La<sub>3</sub>CoAlS<sub>7</sub> (10-10) (P6<sub>3</sub>), terminated by half a plane of Co, with S beneath, from the bulk band edges by r²SCAN => surface electron affinity 4.63 eV
ZrTaAl (Imma) by r²SCAN => colour CIELAB (L*) 79, colour CIELAB (a*) 0.00, colour CIELAB (b*) 2, colour CIELAB (C*) 2
Sr<sub>4</sub>SnBiO (Cmcm) by r2SCAN+rVV10 => states at the Fermi level 0.52 per eV per atom
NbVFe (Amm2) by r²SCAN => electrons per atom (filled shells, Nb 4d) 4.3, band centre from the Fermi level (filled shells, Nb 4d) -1.91 eV, electrons per atom (filled shells, V 3d) 4.0, band centre from the Fermi level (filled shells, V 3d) -1.69 eV, electrons per atom (filled shells, Fe 3d) 6.7, band centre from the Fermi level (filled shells, Fe 3d) -2.60 eV
ZrTa<sub>2</sub>Ge<sub>2</sub>Si<sub>4</sub> (C222) by PBEsol => lowest optical phonon at the zone centre (negative if imaginary) 91.73 cm⁻¹, electron-phonon coupling constant λ 0.241, electrons' mean free path at 300 K 16.40 nm
ScTi<sub>2</sub>N<sub>2</sub> (01-18) (R-3m) by r2SCAN+rVV10 => surface energy 2.16 J/m2
In<sub>2</sub>GaP<sub>3</sub> (I-4m2), -0.75% biaxial strain in the (001) plane by r²SCAN (remark: without LO-TO splitting) => highest zone-center phonon 353 cm-1
CsSbS<sub>2</sub> (P2<sub>1</sub>/c) by r2SCAN+rVV10 => elastic constant (C46) -0.6 GPa
KBeCmF6 (P21/m) by r²SCAN => computed band gap with spin-orbit coupling 3.98 eV
CsRbHI<sub>3</sub> (Cmcm) by r2SCAN+rVV10 => field gradient Vzz (Cs) 4.74 ×10²¹ V/m², field gradient's asymmetry (Cs) 0.65, quadrupole coupling size (Cs) 0.393 MHz, highest NQR line (Cs) 0.080 MHz, field gradient Vzz (Rb) -5.28 ×10²¹ V/m², field gradient's asymmetry (Rb) 0.17
Mg<sub>2</sub>Cd<sub>14</sub>TeS<sub>15</sub> (001) (P4/mmm) by r²SCAN => surface energy 0.31 J/m2
C<sub>10</sub>H<sub>8</sub>CdN<sub>6</sub>S<sub>2</sub> (Cmce) by r2SCAN+rVV10 => gap slope with pressure -186 meV/GPa, computed gap slope with log volume 2.64 eV, computed least direct gap slope with log volume 2.74 eV, hydrostatic bulk modulus 14.2 GPa
t-HfO<sub>2</sub>, iron atom occupying a hafnium lattice site, 12.5% Fe by PBEsol (remark: doubtful) => computed widest gap near the Fermi level 1.438 eV [experiment: undoped HfO2 (phase not stated): band gap = 5.68 eV]
Ca<sub>2</sub>MgN<sub>2</sub> (C2/m), -0.5% biaxial strain in the (001) plane by PBEsol => volume 16.9 Å³/atom
Ti<sub>3</sub>Fe<sub>2</sub>Rh (P4/mmm) by r²SCAN => nearest neighbours (Ti–Fe) 2.55 Å, nearest neighbours (Ti–Rh) 2.68 Å
Ta<sub>2</sub>Rh<sub>3</sub>Pt<sub>3</sub> (Pmmm) by r²SCAN => colour CIELAB (L*) 82, colour CIELAB (a*) 0.00, colour CIELAB (b*) 1, colour CIELAB (C*) 1
SrCuNb<sub>2</sub>O<sub>6</sub>F (I-4m2) by r2SCAN with spin–orbit coupling (remark: The undoped crystal's own electrons and holes change the coefficient by 10 μV/K or more up to 10²⁰ per cm³ at 300 K, up to 10²¹ at 600 K and up to 10²¹ at 900 K, and the second set's often at heavier doping and lower temperature too. Those values, of which some even have their sign reversed, hang on the gap, and on giving electrons and holes the same relaxation time. r2SCAN usually makes a gap too narrow. HSE06 gives these bands a gap of 1.28 eV; The holes are so heavy that they may hop rather than move in bands, which the calculation assumes) => undoped conductivity over relaxation time (300 K) 0.36 ×10¹⁸ per Ω m s, undoped conductivity over relaxation time (600 K) 3.8 ×10¹⁸ per Ω m s, undoped conductivity over relaxation time (900 K) 9.4 ×10¹⁸ per Ω m s
K6Na3GaSb4 (P63/mmc), C on Sb's site, site 6h at 0.48 0.96 0.25, in the growth that favours it most by r2SCAN+rVV10 with HSE06 band edges => formation energy with Fermi level at valence band top (charge +2) 3.35 eV, formation energy with Fermi level at valence band top (charge +1) 3.65 eV, formation energy with Fermi level at valence band top (charge 0) 4.03 eV, formation energy with Fermi level at valence band top (charge -1) 5.15 eV
Tl<sub>2</sub>NiI<sub>4</sub>Br<sub>2</sub> (C2/m) by r2SCAN+U+rVV10 => layer electron affinity 5.47 eV, layer thickness between outermost nuclei 3.95 Å, layer spacing in the crystal 6.86 Å, shortest contact between layers 3.77 Å
Dy2Ni2In (Cmmm) by r²SCAN => field gradient Vzz (Ni) 5.50 ×10²¹ V/m², field gradient's asymmetry (Ni) 0.58, quadrupole coupling size (Ni) 21.5 MHz, highest NQR line (Ni) 11.4 MHz, field gradient Vzz (In) -12.5 ×10²¹ V/m², field gradient's asymmetry (In) 0.25
La6MnSb2 (P-62m) by r2SCAN+rVV10 => electrons per atom (filled shells, Sb 5s) 1.5, band centre from the Fermi level (filled shells, Sb 5s) -9.32 eV, electrons per atom (filled shells, Sb 5p) 3.7, band centre from the Fermi level (filled shells, Sb 5p) -2.64 eV
MnVP<sub>2</sub>O<sub>8</sub>F<sub>2</sub> (P-1) by r2SCAN+rVV10 => largest spin moment on one atom 3.423 μB
Rh<sub>5</sub>Ag<sub>3</sub> (Pmm2) by AM05 (remark: doubtful: it includes the strain energy of another functional's geometry) => formation energy 0.31 eV/atom
AlN (10-10)–MoP interface by r2SCAN with HSE06 band edges (remark: this method failed its lab check) => electron barrier 2.18 eV, hole barrier 3.43 eV
Y<sub>5</sub>ScMg<sub>6</sub> (Cmmm) by r²SCAN => volume 27.0 Å³/atom
Sr<sub>2</sub>YFe<sub>2</sub>AlO<sub>7</sub> (Ima2) by r2SCAN+U => electrons per atom (filled shells, O 2p) 5.2, band centre from the valence band top (filled shells, O 2p) -3.96 eV
Zn<sub>2</sub>SeS (P-4m2), neutral vacancy on the sulfur sublattice, S-rich by r²SCAN => unrelaxed formation energy 4.58 eV, change of net moment 0.0 μB
Rb3Sc3HfSe8 (R-3m) by r2SCAN+rVV10 => isochoric specific heat at 298 K 0.298 J/(g K)
CsNaCeS<sub>3</sub> (P2<sub>1</sub>/m) by r2SCAN+rVV10 shifted to the HSE06 gap => refractive index at long wavelengths 2.19, electronic permittivity 4.79, refractive index at 589 nm 2.43, birefringence at long wavelengths 0.201, birefringence at 589 nm 0.342, onset of direct absorption at 1 per μm 2.50 eV
Co<sub>2</sub>Al<sub>2</sub>PbSi (Imma) by HISS => volume 15.3 Å³/atom
NbWS<sub>2</sub>Se<sub>2</sub> (Cm) by vdW-DF3-opt1 => density of states within about 0.4 eV of the Fermi level 0.446 states/eV per atom
Zr<sub>2</sub>FeIn (P4/mmm) by r²SCAN => magnetisation 0.14 T, spin polarisation at Fermi level 32 %